DFT results

At the r2SCAN level, VRhNiS₄ in Imma, no. 74 shows an ω_p of 1.95 eV, an rms Fermi velocity ⟨v_F²⟩^(1/2) of 2.10 ×10⁵ m/s, an interconnect figure of merit ρλ of 29.4 ×10⁻¹⁶ Ω m², a lowest Drude plasma frequency of 1.72 eV, a largest principal value of ω_p of 2.15 eV and a best-axis ρλ of 25.4 ×10⁻¹⁶ Ω m².

At the r2SCAN level, CuIrLa₄ in P2₁/m, no. 11 shows an ω_p of 2.77 eV, an rms Fermi velocity ⟨v_F²⟩^(1/2) of 2.73 ×10⁵ m/s, an interconnect figure of merit ρλ of 19.1 ×10⁻¹⁶ Ω m², a lowest Drude plasma frequency of 2.32 eV, a largest principal value of ω_p of 3.26 eV and a best-axis ρλ of 14.2 ×10⁻¹⁶ Ω m².

According to r2SCAN, GaCo₂La₂C in Immm, no. 71 has an ω_p of 2.36 eV, an rms Fermi velocity ⟨v_F²⟩^(1/2) of 2.71 ×10⁵ m/s, an interconnect figure of merit ρλ of 26.2 ×10⁻¹⁶ Ω m², a lowest Drude plasma frequency of 2.07 eV, a largest principal value of ω_p of 2.72 eV and a best-axis ρλ of 22.2 ×10⁻¹⁶ Ω m².

According to r2SCAN, Zn₈Ir₄La in I4/mmm, no. 139 has an ω_p of 4.47 eV, an rms Fermi velocity ⟨v_F²⟩^(1/2) of 5.98 ×10⁵ m/s, an interconnect figure of merit ρλ of 16.0 ×10⁻¹⁶ Ω m², a lowest Drude plasma frequency of 3.61 eV, a largest principal value of ω_p of 4.84 eV and a best-axis ρλ of 14.4 ×10⁻¹⁶ Ω m².

At the r2SCAN+rVV10 level, ZnBaAs₂ in Cmcm, no. 63 shows an ω_p of 4.81 eV, an rms Fermi velocity ⟨v_F²⟩^(1/2) of 9.63 ×10⁵ m/s, an interconnect figure of merit ρλ of 22.1 ×10⁻¹⁶ Ω m², a lowest Drude plasma frequency of 0.82 eV, a largest principal value of ω_p of 6.75 eV and a best-axis ρλ of 11.6 ×10⁻¹⁶ Ω m².

According to r2SCAN, ZnPt₂Pd₃ in Cmmm, no. 65 has an ω_p of 5.38 eV, an rms Fermi velocity ⟨v_F²⟩^(1/2) of 4.31 ×10⁵ m/s, an interconnect figure of merit ρλ of 8.70 ×10⁻¹⁶ Ω m², a lowest Drude plasma frequency of 4.69 eV, a largest principal value of ω_p of 6.31 eV and a best-axis ρλ of 6.45 ×10⁻¹⁶ Ω m².

At the r2SCAN level, Ti2NiIr2AuAl2 in P-4m2 shows an ω_p of 1.61 eV, an rms Fermi velocity ⟨v_F²⟩^(1/2) of 2.19 ×10⁵ m/s, an interconnect figure of merit ρλ of 50.1 ×10⁻¹⁶ Ω m², a lowest Drude plasma frequency of 1.43 eV, a largest principal value of ω_p of 1.69 eV and a best-axis ρλ of 44.8 ×10⁻¹⁶ Ω m².

At the r2SCAN level, In₂Zn₁₅Ca₂ in R-3m, no. 166 shows an ω_p of 4.54 eV, an rms Fermi velocity ⟨v_F²⟩^(1/2) of 7.47 ×10⁵ m/s, an interconnect figure of merit ρλ of 19.1 ×10⁻¹⁶ Ω m², a lowest Drude plasma frequency of 4.33 eV, a largest principal value of ω_p of 4.64 eV and a best-axis ρλ of 18.2 ×10⁻¹⁶ Ω m².

According to r2SCAN, Ti2NbAl5 in I4/mmm has an ω_p of 3.61 eV, an rms Fermi velocity ⟨v_F²⟩^(1/2) of 3.50 ×10⁵ m/s, an interconnect figure of merit ρλ of 14.1 ×10⁻¹⁶ Ω m², a lowest Drude plasma frequency of 3.19 eV, a largest principal value of ω_p of 3.80 eV and a best-axis ρλ of 12.6 ×10⁻¹⁶ Ω m².

At the r2SCAN level, La3Mg3Co2 in C2/m shows an ω_p of 2.02 eV, an rms Fermi velocity ⟨v_F²⟩^(1/2) of 2.43 ×10⁵ m/s, an interconnect figure of merit ρλ of 32.1 ×10⁻¹⁶ Ω m², a lowest Drude plasma frequency of 1.54 eV, a largest principal value of ω_p of 2.37 eV and a best-axis ρλ of 25.1 ×10⁻¹⁶ Ω m².

According to r2SCAN, CoTaTi in Fddd, no. 70 has an ω_p of 2.38 eV, an rms Fermi velocity ⟨v_F²⟩^(1/2) of 1.87 ×10⁵ m/s, an interconnect figure of merit ρλ of 17.7 ×10⁻¹⁶ Ω m², a lowest Drude plasma frequency of 2.31 eV, a largest principal value of ω_p of 2.51 eV and a best-axis ρλ of 15.6 ×10⁻¹⁶ Ω m².

At the r2SCAN+U level, RuNiBa₂O₆ in Fm-3m, no. 225 shows an ω_p of 1.26 eV, an rms Fermi velocity ⟨v_F²⟩^(1/2) of 1.01 ×10⁵ m/s, an interconnect figure of merit ρλ of 34.1 ×10⁻¹⁶ Ω m² and a transport spin polarization P_t of 100 %.

At the r2SCAN level, TaNb4Mn5 in P4/mmm shows an ω_p of 4.75 eV, an rms Fermi velocity ⟨v_F²⟩^(1/2) of 6.61 ×10⁵ m/s, an interconnect figure of merit ρλ of 14.8 ×10⁻¹⁶ Ω m², a lowest Drude plasma frequency of 4.51 eV, a largest principal value of ω_p of 4.86 eV and a best-axis ρλ of 14.2 ×10⁻¹⁶ Ω m².

At the r2SCAN level, Zn₂Ca₂BaGe₂ in R-3m, no. 166 shows an ω_p of 2.94 eV, an rms Fermi velocity ⟨v_F²⟩^(1/2) of 4.87 ×10⁵ m/s, an interconnect figure of merit ρλ of 29.2 ×10⁻¹⁶ Ω m², a lowest Drude plasma frequency of 1.12 eV, a largest principal value of ω_p of 3.52 eV and a best-axis ρλ of 20.7 ×10⁻¹⁶ Ω m².

According to r2SCAN, Ga₃ZnCa₂ in Cm, no. 8 has an ω_p of 3.79 eV, an rms Fermi velocity ⟨v_F²⟩^(1/2) of 6.11 ×10⁵ m/s, an interconnect figure of merit ρλ of 22.2 ×10⁻¹⁶ Ω m², a lowest Drude plasma frequency of 3.27 eV, a largest principal value of ω_p of 4.26 eV and a best-axis ρλ of 19.0 ×10⁻¹⁶ Ω m².

According to r2SCAN, Ba2SrGe2 in Immm has an ω_p of 0.91 eV, an rms Fermi velocity ⟨v_F²⟩^(1/2) of 3.43 ×10⁵ m/s, an interconnect figure of merit ρλ of 219 ×10⁻¹⁶ Ω m², a lowest Drude plasma frequency of 0.69 eV, a largest principal value of ω_p of 1.08 eV and a best-axis ρλ of 151 ×10⁻¹⁶ Ω m².

According to r2SCAN, Pt₄Ca₃Ge₄ in Immm, no. 71 has an ω_p of 3.45 eV, an rms Fermi velocity ⟨v_F²⟩^(1/2) of 4.50 ×10⁵ m/s, an interconnect figure of merit ρλ of 19.7 ×10⁻¹⁶ Ω m², a lowest Drude plasma frequency of 3.01 eV, a largest principal value of ω_p of 4.13 eV and a best-axis ρλ of 13.6 ×10⁻¹⁶ Ω m².

At the r2SCAN level, NbSc₂C₂ in C2/c, no. 15 shows an ω_p of 2.63 eV, an rms Fermi velocity ⟨v_F²⟩^(1/2) of 3.36 ×10⁵ m/s, an interconnect figure of merit ρλ of 25.2 ×10⁻¹⁶ Ω m², a lowest Drude plasma frequency of 2.08 eV, a largest principal value of ω_p of 3.12 eV and a best-axis ρλ of 18.3 ×10⁻¹⁶ Ω m².

According to r2SCAN, CuPd₂Nb in I4/mmm, no. 139 has an ω_p of 3.25 eV, an rms Fermi velocity ⟨v_F²⟩^(1/2) of 3.43 ×10⁵ m/s, an interconnect figure of merit ρλ of 18.1 ×10⁻¹⁶ Ω m², a lowest Drude plasma frequency of 2.68 eV, a largest principal value of ω_p of 3.49 eV and a best-axis ρλ of 16.6 ×10⁻¹⁶ Ω m².

At the r2SCAN level, CaAg2In in Fm-3m shows an ω_p of 6.42 eV, an rms Fermi velocity ⟨v_F²⟩^(1/2) of 9.21 ×10⁵ m/s and an interconnect figure of merit ρλ of 11.6 ×10⁻¹⁶ Ω m².

According to r2SCAN, Rh₃ZrSc₂Si₃ in Amm2, no. 38 has an ω_p of 3.83 eV, an rms Fermi velocity ⟨v_F²⟩^(1/2) of 4.23 ×10⁵ m/s, an interconnect figure of merit ρλ of 15.8 ×10⁻¹⁶ Ω m², a lowest Drude plasma frequency of 1.75 eV, a largest principal value of ω_p of 6.07 eV and a best-axis ρλ of 6.83 ×10⁻¹⁶ Ω m².

According to r2SCAN, YRhSi in Pnma has an ω_p of 3.00 eV, an rms Fermi velocity ⟨v_F²⟩^(1/2) of 3.88 ×10⁵ m/s, an interconnect figure of merit ρλ of 22.1 ×10⁻¹⁶ Ω m², a lowest Drude plasma frequency of 2.50 eV, a largest principal value of ω_p of 3.55 eV and a best-axis ρλ of 15.5 ×10⁻¹⁶ Ω m².

According to r2SCAN, Y6ScS8 in Fm-3m has an ω_p of 4.22 eV, an rms Fermi velocity ⟨v_F²⟩^(1/2) of 6.46 ×10⁵ m/s and an interconnect figure of merit ρλ of 19.3 ×10⁻¹⁶ Ω m².

According to r2SCAN, Ga₄Cu₂Hf₃ in C2/m, no. 12 has an ω_p of 3.75 eV, an rms Fermi velocity ⟨v_F²⟩^(1/2) of 4.86 ×10⁵ m/s, an interconnect figure of merit ρλ of 17.9 ×10⁻¹⁶ Ω m², a lowest Drude plasma frequency of 3.01 eV, a largest principal value of ω_p of 4.64 eV and a best-axis ρλ of 13.1 ×10⁻¹⁶ Ω m².